DFT results

Ag2PtMoTe6 (P-6) by r²SCAN+rVV10 -> magnetization M 0.00 μB/atom
SrPbO₂ (Pmmn) by r²SCAN+rVV10 -> magnetization M 0.00 μB/atom
Co₇Al₂ (P3̄m1) by DFT-LDA -> magnetization M 1.02 μB/atom
MnTaS₄ (P2/m) by r²SCAN+rVV10 -> magnetization M 0.64 μB/atom
CsVF₅ (Pnma) by r²SCAN+U -> magnetization M 0.00 μB/atom
SrCo₂Si (R3̄m) by r²SCAN -> magnetization M 0.00 μB/atom
CePtSn (F4̄3m) by r²SCAN -> magnetization M 0.00 μB/atom
Gd₄Si₃ (I4̄3d) by r²SCAN (remark: the magnetic order is undecided) -> magnetization M 0.00 μB/atom
CoRh₂Au (I4̄m2) by WC -> magnetization M 0.78 μB/atom
Co₂B (dicobalt boride) (I4/mcm), +1.6% biaxial strain in the (001) plane by GGA-PBEsol -> magnetization M 0.60 μB/atom; vs experimental value: unstrained Co2B (Al2Cu type, I4/mcm): saturation moment per atom = 0.507 μB (bulk magnetic measurements)
LaMnTiSi₂ (I4̄m2), on the lattice of LaMnTiGe2 by r²SCAN (remark: doubtful) -> magnetization M 0.46 μB/atom
TlCrBr₄ (C2/c) by r²SCAN+U+rVV10 -> magnetization M 0.50 μB/atom
HfTi₂VO₈(001) (Immm), 9.9 Å film by HSE -> magnetization M 0.08 μB/atom
RuCoNi (P3m1) by DFT-LDA -> magnetization M 0.66 μB/atom
Ni₅Ir (P4/mmm) by HLE17 -> magnetization M 0.63 μB/atom
MnAu₆Ag₂ (C2/m) by r²SCAN+rVV10 -> magnetization M 0.51 μB/atom
Tm2PdPtBi2 (P-4m2) by HSE -> magnetization M 0.67 μB/atom
V₂CO (R3̄m) by r²SCAN -> magnetization M 0.00 μB/atom
SrHfCoAs₂ (I4̄m2) by r²SCAN -> magnetization M 0.21 μB/atom
Mo3InO9 (P6mm), +2.4% uniaxial strain along [0001] by HSE -> magnetization M 0.08 μB/atom
Co₃CuAl₂ (P4mm), -1.5% biaxial strain in the (001) plane by r²SCAN -> magnetization M 0.49 μB/atom
Mn2NiPt9 (P-3m1), +2.4% biaxial strain in the (0001) plane, other dimensions held by HSE -> magnetization M 1.08 μB/atom
TaNi₁₄Ga (P4/mmm) by r²SCAN -> magnetization M 0.41 μB/atom
Ni₇Sn (P6̄m2), -3.6% biaxial strain in the (0001) plane by GGA-PBEsol -> magnetization M 0.23 μB/atom
TiNb2Mn3 (P4/mmm) by rVV10+SOC -> magnetization M 0.04 μB/atom
La₅Sb₄P (C2/m) by r²SCAN+rVV10 -> magnetization M 0.00 μB/atom
Cs2Cu2P6O18·8H2O (P-1) by r²SCAN+U -> magnetization M 0.02 μB/atom
NaGaH₄ (sodium gallium hydride) (Cmcm) by r²SCAN -> magnetization M 0.00 μB/atom
BaCd2O3 (Imm2) by r²SCAN -> magnetization M 0.00 μB/atom
Li₅Bi₂Fe₃O₁₀ (P1) by r²SCAN+U -> magnetization M 0.00 μB/atom
HfMnAuRh (F4̄3m), on the lattice of HfMnIrRh by WC -> magnetization M 1.06 μB/atom
TiAs2O7 (C2/c) by r²SCAN -> magnetization M 0.00 μB/atom